Simulation summary

Bi8Te3 (bismuth telluride) (R-3m) / r2SCAN+rVV10 / formation energy -0.12 eV per atom
Y2Mo4Al3C3 i-MAX phase / r²SCAN / formation energy -0.45 eV per atom
Ag2Ge3Br8 (C2/m) / r2SCAN+rVV10 / formation energy -0.50 eV per atom
Na-Sr-Pd compound NaSr3Pd (I4mm) / HSE06 / formation energy -0.26 eV per atom
Na2TeI6 (P21/c) / r2SCAN+rVV10 / formation energy -0.72 eV per atom
Ba-Ag compound BaAg (Cmcm) / r2SCAN+rVV10 / formation energy -0.24 eV per atom
Co-Ru-Al compound CoRuAl2 (P4/mmm) / r²SCAN / formation energy -0.63 eV per atom
Na2NiRh2Se6 (sodium nickel rhodium selenide) (C2/m) / r²SCAN / formation energy -0.69 eV per atom
La3YBi5 (P63/mcm) / r2SCAN+rVV10 / formation energy -1.09 eV per atom
Sc2WO5 (scandium tungsten oxide) (Pbca) / r²SCAN / formation energy -3.14 eV per atom
Hf3Ni2Si3 (hafnium nickel silicide) (Cmcm) / r²SCAN / formation energy -0.90 eV per atom
As4Se3 (Pnma) / PET-OMat-S+D3(BJ) (machine-learned potential) / formation energy 0.01 eV per atom
CrRh12Pt3 (P4/mmm) / r²SCAN / formation energy -0.06 eV per atom
Li2BaCaAs2 (P-3m1) / GGA-PBEsol / formation energy -1.02 eV per atom
Hf2Ni5N (P21/m) / r²SCAN / formation energy -0.65 eV per atom
BaYPd4Ge2Si2 (P4/mmm) / r²SCAN / formation energy -0.81 eV per atom